First-principles data

With anisotropic Eliashberg theory in r2SCAN, we obtain for CaNi4In6 (space group P-6m2) (spin-orbit: if heavy) a r2SCAN superconducting critical temperature from the anisotropic Eliashberg equations with any spin–orbit coupling (SOC) correction applied of 0.0 K. Calculations on Ba₄LaO₅ (space group I4) with anisotropic Eliashberg theory in r2SCAN yield a r2SCAN superconducting critical temperature from the anisotropic Eliashberg equations with any spin–orbit coupling (SOC) correction applied of 0.0 K. With anisotropic Eliashberg theory in r2SCAN, we obtain for NiZnAl₄ (space group I4₁/amd) a r2SCAN superconducting critical temperature from the anisotropic Eliashberg equations with any spin–orbit coupling (SOC) correction applied of 0.0 K. Calculations on Ti₄Rh₇Si₆ (space group Im-3m) with anisotropic Eliashberg theory in r2SCAN yield a r2SCAN superconducting critical temperature from the anisotropic Eliashberg equations with any spin–orbit coupling (SOC) correction applied of 0.0 K. With anisotropic Eliashberg theory in r2SCAN, we obtain for Ba2CaRh (space group C2/m) (spin-orbit: if heavy) a r2SCAN superconducting critical temperature from the anisotropic Eliashberg equations with any spin–orbit coupling (SOC) correction applied of 0.0 K. Calculations on Li₂Nb₃O₆ (space group P6₃/mcm) (spin-orbit: if heavy) with anisotropic Eliashberg theory in r2SCAN yield a r2SCAN superconducting critical temperature from the anisotropic Eliashberg equations with any spin–orbit coupling (SOC) correction applied of 8.8 K.